{"compound": "trigonal Bi1 Hf1 Ir1 O6", "space_group": "P-31c", "system": "at 600 K", "method": "r²SCAN", "size of cubic forces relative to harmonic forces in per cent for classical thermal motion": 23, "four-phonon scattering as a percentage of all scattering of heat-carrying phonons": 17, "coherence contribution to lattice thermal conductivity in percent": 37}
{"compound": "tetragonal Al2 O6 Te1", "space_group": "P4_2/mnm", "system": "at 300 K", "method": "r²SCAN", "size of cubic forces relative to harmonic forces in per cent for classical thermal motion": 11, "four-phonon scattering as a percentage of all scattering of heat-carrying phonons": 2, "coherence contribution to lattice thermal conductivity in percent": 1}
{"compound": "TiGeMoO6", "space_group": "P-31c", "system": "at 300 K", "method": "r2SCAN+U", "size of cubic forces relative to harmonic forces in per cent for classical thermal motion": 13, "four-phonon scattering as a percentage of all scattering of heat-carrying phonons": 4, "coherence contribution to lattice thermal conductivity in percent": 8}
{"compound": "Ba2MgSe3", "space_group": "Pnma", "system": "at 300 K", "method": "r2SCAN+rVV10", "size of cubic forces relative to harmonic forces in per cent for classical thermal motion": 20, "four-phonon scattering as a percentage of all scattering of heat-carrying phonons": 8, "coherence contribution to lattice thermal conductivity in percent": 7}
{"compound": "Bi3GaS6", "space_group": "Cmc21", "system": "at 300 K", "method": "r2SCAN+rVV10", "size of cubic forces relative to harmonic forces in per cent for classical thermal motion": 20, "four-phonon scattering as a percentage of all scattering of heat-carrying phonons": 23, "coherence contribution to lattice thermal conductivity in percent": 45}
{"compound": "monoclinic As1 Cs1 Hg1 S3", "space_group": "P2_1/c", "system": "at 300 K", "method": "r2SCAN+rVV10", "size of cubic forces relative to harmonic forces in per cent for classical thermal motion": 22, "four-phonon scattering as a percentage of all scattering of heat-carrying phonons": 16, "coherence contribution to lattice thermal conductivity in percent": 24}
{"compound": "PdPtS2", "space_group": "Pmmm", "system": "at 600 K", "method": "r²SCAN", "size of cubic forces relative to harmonic forces in per cent for classical thermal motion": 20, "four-phonon scattering as a percentage of all scattering of heat-carrying phonons": 16, "coherence contribution to lattice thermal conductivity in percent": 0.00}
{"compound": "PtCr2O6", "space_group": "Pnnm", "system": "at 600 K", "method": "r2SCAN+U", "size of cubic forces relative to harmonic forces in per cent for classical thermal motion": 18, "four-phonon scattering as a percentage of all scattering of heat-carrying phonons": 4, "coherence contribution to lattice thermal conductivity in percent": 3}
{"compound": "Sm2OS2", "space_group": "P21/c", "system": "at 300 K", "method": "r²SCAN", "size of cubic forces relative to harmonic forces in per cent for classical thermal motion": 16, "four-phonon scattering as a percentage of all scattering of heat-carrying phonons": 4, "coherence contribution to lattice thermal conductivity in percent": 6}
{"compound": "orthorhombic Al2 O5 Si1", "space_group": "Pnnm", "system": "at 600 K", "method": "r²SCAN", "size of cubic forces relative to harmonic forces in per cent for classical thermal motion": 17, "four-phonon scattering as a percentage of all scattering of heat-carrying phonons": 11, "coherence contribution to lattice thermal conductivity in percent": 21}
{"compound": "tetragonal Ca1 Sb1 Sr1", "space_group": "I4/mmm", "system": "at 300 K", "method": "r2SCAN+rVV10", "size of cubic forces relative to harmonic forces in per cent for classical thermal motion": 17, "four-phonon scattering as a percentage of all scattering of heat-carrying phonons": 11, "coherence contribution to lattice thermal conductivity in percent": 3}
{"compound": "monoclinic B2 Ba2 Cl1 O6 Y1", "space_group": "P2_1/m", "system": "at 300 K", "method": "r²SCAN", "size of cubic forces relative to harmonic forces in per cent for classical thermal motion": 14, "four-phonon scattering as a percentage of all scattering of heat-carrying phonons": 14, "coherence contribution to lattice thermal conductivity in percent": 24}
{"compound": "monoclinic Gd2 Ge1 O5", "space_group": "P2_1/c", "system": "at 300 K", "method": "r²SCAN", "size of cubic forces relative to harmonic forces in per cent for classical thermal motion": 15, "four-phonon scattering as a percentage of all scattering of heat-carrying phonons": 10, "coherence contribution to lattice thermal conductivity in percent": 22}
{"compound": "orthorhombic Ga1 In1 S3", "space_group": "Cmc2_1", "system": "at 600 K", "method": "r2SCAN+rVV10", "size of cubic forces relative to harmonic forces in per cent for classical thermal motion": 26, "four-phonon scattering as a percentage of all scattering of heat-carrying phonons": 10, "coherence contribution to lattice thermal conductivity in percent": 6}
{"compound": "triclinic Mg2B2O5", "system": "at 600 K", "method": "r²SCAN", "size of cubic forces relative to harmonic forces in per cent for classical thermal motion": 19, "four-phonon scattering as a percentage of all scattering of heat-carrying phonons": 15, "coherence contribution to lattice thermal conductivity in percent": 16}
{"compound": "monoclinic N1 P1 Sr2 Zn1", "space_group": "P2_1/m", "system": "at 300 K", "method": "r²SCAN", "size of cubic forces relative to harmonic forces in per cent for classical thermal motion": 19, "four-phonon scattering as a percentage of all scattering of heat-carrying phonons": 6, "coherence contribution to lattice thermal conductivity in percent": 3}
{"compound": "rhombohedral F6 Sn1 Zn1", "space_group": "R-3", "system": "at 300 K", "method": "r²SCAN", "size of cubic forces relative to harmonic forces in per cent for classical thermal motion": 19, "four-phonon scattering as a percentage of all scattering of heat-carrying phonons": 12, "coherence contribution to lattice thermal conductivity in percent": 7}
{"compound": "tetragonal Co1 Cr1 O6 Sb1", "space_group": "P4_2nm", "system": "at 300 K", "method": "r2SCAN+U", "size of cubic forces relative to harmonic forces in per cent for classical thermal motion": 13, "four-phonon scattering as a percentage of all scattering of heat-carrying phonons": 2, "coherence contribution to lattice thermal conductivity in percent": 2}
{"compound": "anosovite-type Ta3N5", "system": "at 600 K", "method": "r²SCAN", "size of cubic forces relative to harmonic forces in per cent for classical thermal motion": 17, "four-phonon scattering as a percentage of all scattering of heat-carrying phonons": 10, "coherence contribution to lattice thermal conductivity in percent": 10}
{"compound": "monoclinic Ga2 Mn1 Mo1 O6", "space_group": "C2/c", "system": "at 600 K", "method": "r2SCAN+U", "size of cubic forces relative to harmonic forces in per cent for classical thermal motion": 23, "four-phonon scattering as a percentage of all scattering of heat-carrying phonons": 8, "coherence contribution to lattice thermal conductivity in percent": 12}
{"compound": "tetragonal H1 I1 Sr1", "space_group": "P4/nmm", "system": "at 300 K", "method": "r2SCAN+rVV10", "size of cubic forces relative to harmonic forces in per cent for classical thermal motion": 21, "four-phonon scattering as a percentage of all scattering of heat-carrying phonons": 10, "coherence contribution to lattice thermal conductivity in percent": 3}
{"compound": "orthorhombic ordered ZrSe0.5S1.5", "space_group": "Pmn2_1", "system": "at 300 K", "method": "r2SCAN+rVV10", "size of cubic forces relative to harmonic forces in per cent for classical thermal motion": 17, "four-phonon scattering as a percentage of all scattering of heat-carrying phonons": 8, "coherence contribution to lattice thermal conductivity in percent": 3}
{"compound": "monoclinic Ba1 Cu1 P3 Si2", "space_group": "P2_1/m", "system": "at 600 K", "method": "r²SCAN", "size of cubic forces relative to harmonic forces in per cent for classical thermal motion": 27, "four-phonon scattering as a percentage of all scattering of heat-carrying phonons": 25, "coherence contribution to lattice thermal conductivity in percent": 17}
{"compound": "rhombohedral Mn1 Sn1 Te2", "space_group": "R-3m", "system": "at 300 K", "method": "r2SCAN+rVV10", "size of cubic forces relative to harmonic forces in per cent for classical thermal motion": 28, "four-phonon scattering as a percentage of all scattering of heat-carrying phonons": 19, "coherence contribution to lattice thermal conductivity in percent": 11}